Calculated properties

We ran r²SCAN on Al2CaFLaO5 in #36 and found that its net magnetic moment is 0.00 μB/atom. We ran r²SCAN on Cr3N2 in #12 and found that its net magnetic moment is 0.00 μB/atom. When scandium orthoniobate (ScNbO4) in #12 is calculated with r²SCAN, the net magnetic moment is 0.00 μB/atom. When N5Ta2V in #36 is calculated with r²SCAN, the net magnetic moment is 0.00 μB/atom. When BaLa2FeN4 in Cmcm is calculated with r²SCAN, the net magnetic moment is 0.00 μB/atom. We ran r²SCAN+U on IrLi2MnO6 in #5 and found that its net magnetic moment is 0.00 μB/atom. We ran r²SCAN+U on BiMg2MnO6 in Cmcm and found that its net magnetic moment is 0.00 μB/atom. We ran HSE06 on vanadium(IV) sulfide (VS2) in #186 and found that its net magnetic moment is 0.33 μB/atom.